{"compound": "Pd3Zn4", "space_group": "Immm", "system": "spin-orbit: if heavy", "method": "DFT (r2SCAN)", "e-ph-limited resistivity at 300 K, minimised over current direction [μΩ·cm]": 4.87, "ratio of the resistivity along the least conductive direction to that along the most conductive": 1.74, "phonon-limited resistivity at 77 K from the Ziman formula (r2SCAN, including any spin-orbit correction) [μΩ·cm]": 1.24, "(1/ρ)(dρ/dT) of the phonon-limited resistivity at 300 K in r2SCAN with any SOC correction [% per K]": 0.350, "Drude momentum relaxation time of electrons at 300 K in r2SCAN, with any spin-orbit coupling correction included [fs]": 16.0, "unscreened free-carrier plasma energy (r2SCAN meta-GGA, any SOC correction included) [eV]": 6.85}
{"compound": "N2ScZr2", "space_group": "Immm", "method": "DFT (PBEsol)", "e-ph-limited resistivity at 300 K, minimised over current direction [μΩ·cm]": 22.06, "ratio of the resistivity along the least conductive direction to that along the most conductive": 1.56, "electron-phonon resistivity at 77 K in the Ziman approximation [μΩ·cm]": 2.24, "phonon-limited TCR at 300 K [% per K]": 0.439, "τ_Drude(300 K) [fs]": 8.9, "DFT-PBEsol intraband plasma frequency [eV]": 4.44}